First-principles data

When Mn2CoPt (P4/mmm, tetragonal) is calculated with PBEsol, the magnetic moment per formula unit is 8.75 μB.

We ran PBEsol on Sr2IrInO6 (C2/m, monoclinic) (remark: other calculations of this phase find no net moment) and found that its magnetic moment per formula unit is 1.97 μB.

When TlUO3 (Pm-3m) is calculated with r2SCAN, the magnetic moment per formula unit is 0.00 μB.

When Cu2PaF8 (I-42m, tetragonal) is calculated with r2SCAN, the magnetic moment per formula unit is 1.00 μB.